1. Mn(HSO4)2 (space group P21/c, #14): r2SCAN+U vibrational entropy (50 K) 25 J/(mol K), vibrational entropy (100 K) 72 J/(mol K), vibrational entropy (200 K) 153 J/(mol K), vibrational entropy (298 K) 221 J/(mol K), vibrational entropy (600 K) 378 J/(mol K), vibrational entropy (1000 K) 519 J/(mol K); vs observed: standard entropy = 52.9 cal/(mol K) (298 K)
2. (TiO2)0.9(SiO2)0.1 glass: r2SCAN+rVV10 (remark: a learned potential made the glass) vibrational entropy at 300 K 2.01 k_B per atom, zero-point energy 77.8 meV/atom
3. Sn3IrS8 (space group R-3m, #166): r2SCAN+rVV10 energy above hull 43 meV/atom, cohesive energy 4.03 eV/atom, states at Fermi level 0.69 per eV per atom, unenhanced Sommerfeld coefficient 19.3 mJ/(mol K²), density 5.14 g/cm³, formation energy with spin-orbit coupling -0.479 eV/atom
4. CaIr2Zn4 (space group I4/mmm, #139): r2SCAN meta-GGA energy above hull 61 meV/atom, cohesive energy 3.51 eV/atom, states at Fermi level 0.51 per eV per atom, unenhanced Sommerfeld coefficient 8.33 mJ/(mol K²), density 10.42 g/cm³, formation energy with spin-orbit coupling -0.337 eV/atom